## trigonal Ba3Rh2H12 (P-3m1, trigonal)
r2SCAN results
distance to the next valence band: 0.00 eV

## tetragonal Rb2AsCl5 (I4mm, tetragonal)
r2SCAN+rVV10 shifted to the HSE06 gap results
refractive index at long wavelengths: 1.83
electronic permittivity: 3.33
refractive index at 589 nm: 1.88
birefringence at long wavelengths: 0.172
birefringence at 589 nm: 0.206
Abbe number: 21